Computed values

LaY2In6 (space group P6/mmm) was studied in r2SCAN meta-GGA, where its field gradient Vzz (In) equals 4.08 ×10²¹ V/m², its field gradient's asymmetry (In) equals 0.77, its quadrupole coupling size (In) equals 76.2 MHz and its highest NQR line (In) equals 12.1 MHz.

CaYInCl6 (space group P-31c, trigonal) was studied in r2SCAN+rVV10, where its field gradient Vzz (Ca) equals 0.37 ×10²¹ V/m², its field gradient's asymmetry (Ca) equals 0.00, its quadrupole coupling size (Ca) equals 0.368 MHz, its highest NQR line (Ca) equals 0.079 MHz, its field gradient Vzz (Y) equals 0.26 ×10²¹ V/m² and its field gradient's asymmetry (Y) equals 0.00.